Computed values

Within r2SCAN+rVV10, Ga2STe2 [No. 9] is found to have an energy separation between the two highest valence bands of 0.52 eV.
CuPd2Zn9 [No. 2] was studied in r2SCAN, where its resistivity × MFP, worst axis equals 11.4 ×10⁻¹⁶ Ω m².
iron(II) orthogermanate [No. 88] was studied in r2SCAN+U shifted to the HSE06 gap, where its coefficient of direct absorption for 589 nm light equals 0.00 per μm and its photovoltaic efficiency limit of a 0.5 μm film from direct optical transitions equals 3.1 %.
Within r2SCAN+rVV10, the (110) surface of Al2GeTe [I-42d] is found to have a surface energy σ of 0.79 J m⁻².
Cl12MnSn5 [No. 12] was studied in r2SCAN+U+rVV10, where its per-atom electron population of the occupied Mn(3d) states equals 5.2, its normalized first moment of the occupied Mn 3d projected density of states about the VBM equals -3.11 eV, its per-atom electron population of the occupied Sn(5s) states equals 2.0, its normalized first moment of the occupied Sn 5s projected density of states about the VBM equals -4.53 eV, its per-atom electron population of the occupied Sn(5p) states equals 1.3 and its per-atom electron population of the occupied Cl(3p) states equals 5.5.
Within PBEsol+DMFT at 600 K, paramagnetic, Z-phase CrNTa is found to have a DMFT mass enhancement of 1.18, a Sommerfeld coefficient γ per formula unit from DMFT of 2.6 mJ/(mol K²), an equal-time local moment from DMFT of 1.87 μ_B, a local magnetic moment at long times in dynamical mean-field theory of 0.09 μ_B and a paramagnetic DMFT band gap of 0.0 eV.
Within r2SCAN, Li3Al2GaO6 [Cm] is found to have a ΔHf of -2.46 eV per atom.
In2IrLa3Mg3 [No. 189] was studied in r2SCAN, where its elastic shear modulus equals 25.2 GPa, its Young's modulus E equals 64.8 GPa, its Poisson's ratio ν equals 0.28, its mass per unit volume equals 6.24 g/cm3, its bulk modulus of elasticity equals 50.2 GPa and its universal anisotropy equals 0.14.